Simulation summary

DFT (PBE) predicts that titanium orthosilicate (TiSiO₄) [P-6m2, no. 187] has a unit-cell volume (Z = 2) of 251.3 Å³. DFT (PBEsol) predicts that La3Rh3SnSb2 [Amm2] has a unit-cell volume of 399.8 Å³ and a number of atoms in the cell of 18. r2SCAN meta-GGA gives CdGe₂O₅ [C2/c, no. 15] a unit-cell volume of 361.9 Å³ and a number of atoms in the cell of 32. r2SCAN meta-GGA gives the magnesium zinc hafnium nitride Mg₃ZnHf₄N₈ [C2, no. 5] a unit-cell volume (32 atoms) of 442.2 Å³. r2SCAN meta-GGA predicts that Cs₂CuC₂O₆ [Fdd2, no. 43] has a unit-cell volume (88 atoms) of 1536 Å³. MACE-MPA-0+D3(BJ) (machine-learned potential) predicts that InSr₂O₃Cl [P4/nmm, no. 129] has a unit-cell volume of 244.9 Å³ and a number of formula units Z of 2. MACE-MPA-0+D3(BJ) (machine-learned potential) gives the copper zinc bromide Cu₂ZnBr₄ [I-42m, no. 121] a unit-cell volume (Z = 2) of 346.4 Å³. r2SCAN meta-GGA gives intermetallic Hf₅W₂ [R-3m, no. 166] a unit-cell volume (hexagonal axes) of 422.4 Å³ and a number of formula units Z of 3. DFT (PBEsol) predicts that intermetallic Ti₂VBi [P4/mmm, no. 123] has a unit-cell volume (Z = 1) of 69.06 Å³. DFT (PBEsol) predicts that the yttrium lutetium oxide YLu₃O₆ [R3, no. 146] has a unit-cell volume (hexagonal axes) of 432.5 Å³, a number of atoms in the cell of 30 and a volume per atom of 14.42 Å³. PBE+D3(BJ) gives Sn₄S₅Se₃ [Pm, no. 6] a unit-cell volume (12 atoms) of 284.8 Å³. r²SCAN+U+rVV10 predicts that the rubidium tin vanadium bromide RbSn₂VBr₈ [P-1, no. 2] has a unit-cell volume (Z = 1) of 388.9 Å³ and a volume per atom of 32.41 Å³. PET-MAD-S 1.6 (machine-learned potential) predicts that MgTe3 [P-421m] has a unit-cell volume (8 atoms) of 275.7 Å³ and a volume per atom of 34.46 Å³. DFT (PBEsol) predicts that Ga₃InAs₂Sb₂ [Amm2, no. 38] has a unit-cell volume of 431.6 Å³ and a number of atoms in the cell of 16. PBE+U predicts that CaTi2Cr2O9 [Pmmn] has a unit-cell volume of 357.6 Å³ and a number of atoms in the cell of 28. PET-OMat-S (machine-learned potential) predicts that Pb₄S₂SeTe [C2/m, no. 12] has a unit-cell volume (16 atoms) of 476.1 Å³. DFT (PBEsol) predicts that intermetallic TiTaMo₂ [F-43m, no. 216] has a unit-cell volume (Z = 4) of 253.5 Å³ and a volume per atom of 15.84 Å³. DFT (PBE) predicts that B2 NiGa [Pm-3m] has a unit-cell volume (Z = 1) of 24.90 Å³. r²SCAN+rVV10 gives K₂AsSe₃ [C2/m, no. 12] a unit-cell volume of 807.1 Å³, a number of formula units Z of 4 and a volume per atom of 33.63 Å³. DFT (PBEsol) predicts that GaInNSb [Pm, no. 6] has a unit-cell volume of 162.7 Å³, a number of formula units Z of 2 and a volume per atom of 20.34 Å³. r2SCAN meta-GGA predicts that Mg2YIn3 [Cmmm] has a unit-cell volume (Z = 2) of 282.2 Å³ and a volume per atom of 23.52 Å³. WC gives Ti6Cd2Cu [Fmmm] a unit-cell volume (36 atoms) of 604.5 Å³ and a volume per atom of 16.79 Å³. r2SCAN meta-GGA predicts that Pb3Nb6Si4O26 [P31m] has a unit-cell volume (Z = 1) of 539.8 Å³. DFT (PBE) gives intermetallic CoPt [Pm-3m, no. 221] a unit-cell volume (Z = 1) of 27.45 Å³ and a volume per atom of 13.73 Å³.